crystal & symmetry & system & functional & remark & result \\
\hline
alpha-quartz SiO₂ & P3₂21 & Mg_{Si}–Liᵢ pair & DFT-HSE06 & - & binding energy Eb (positive = bound) for (Mg_{Si}-Liᵢ)⁰ formed from Mg_{Si}⁻¹ + Liᵢ⁺¹ 1.72 eV; binding energy Eb (positive = bound) for (Mg_{Si}-Liᵢ)⁻¹ formed from Mg_{Si}⁻² + Liᵢ⁺¹ 2.75 eV \\
monoclinic HfO₂ & - & Ca_{Hf}–Mg_{Hf} pair & PBE0 & the host may rearrange around Ca_Hf–Mg_Hf(0); the host may rearrange around Ca_Hf(0) & binding energy Eb (positive = bound) for (Ca_{Hf}-Mg_{Hf})⁰ formed from Ca_{Hf}⁰ + Mg_{Hf}⁰ 1.07 eV \\
corundum (Al₂O₃) & - & N_{O}–V_{Al} pair & DFT-r2SCAN & N_O–v_Al can rearrange into a lower defect; the host may rearrange around v_Al(+1); v_Al can rearrange into a lower defect & binding energy Eb (positive = bound) for (N_{O}-V_{Al})⁺⁴ formed from N_{O}⁺³ + V_{Al}⁺¹ 5.21 eV \\
monoclinic InGaZnO₄ & P2/m & Hf_{In}–Sn_{In} pair, ordered alloy & PBE0 & - & binding energy Eb (positive = bound) for (Hf_{In}-Sn_{In})⁺² formed from Hf_{In}⁺¹ + Sn_{In}⁺¹ -0.27 eV \\
α-GaN & - & Be_{Ga}–Fᵢ pair & DFT-HSE06 & Be_Ga–F_i can rearrange into a lower defect; F_i can rearrange into a lower defect & binding energy Eb (positive = bound) for EF = Ev + Eg/2 0.06 eV; binding energy Eb (positive = bound) for n-type limit, EF = Ec -0.55 eV; binding energy Eb (positive = bound) for neutral pair from neutral constituents 2.17 eV \\
wurtzite ZnO & P6₃mc & N_{O}–Hᵢ pair & DFT-HSE06 & - & binding energy Eb (positive = bound) for (N_{O}-Hᵢ)⁺¹ formed from N_{O}⁰ + Hᵢ⁺¹ 0.39 eV; binding energy Eb (positive = bound) for (N_{O}-Hᵢ)⁰ formed from N_{O}⁻¹ + Hᵢ⁺¹ 1.50 eV \\
rutile GeO₂ & - & Al_{Ge}–N_{O} pair & PBE0 & Al_Ge–N_O(+3) has rearranged away from the named sites; the host may rearrange around N_O(+4) & binding energy Eb (positive = bound) for (Al_{Ge}-N_{O})⁺³ formed from Al_{Ge}⁻¹ + N_{O}⁺⁴ 2.80 eV \\
HfZrO₄ & Pc & Ga_{Hf}–Sc_{Hf} pair, ordered alloy & DFT-HSE06 & the host may rearrange around Ga_Hf–Sc_Hf(0) & binding energy Eb (positive = bound) for neutral pair from neutral constituents 0.89 eV \\
c-Si & - & In_{Si}–Cuᵢ pair & DFT-HSE06 & - & binding energy Eb (positive = bound) for (In_{Si}-Cuᵢ)⁰ formed from In_{Si}⁻¹ + Cuᵢ⁺¹ 0.55 eV \\
bixbyite In₂O₃ & Ia3̄ & V_{In}–Hᵢ pair & DFT-r2SCAN & - & binding energy Eb (positive = bound) for (V_{In}-Hᵢ)⁻² formed from V_{In}⁻³ + Hᵢ⁺¹ 2.64 eV \\
4H-SiC & P63mc & Cl on C's site next to a vacancy of C & DFT-HSE06 & Cl_C–v_C(+4) may not be converged & binding energy Eb (positive = bound) for (Cl_{C}-V_{C})⁺⁴ formed from Cl_{C}⁺³ + V_{C}⁺¹ -0.27 eV \\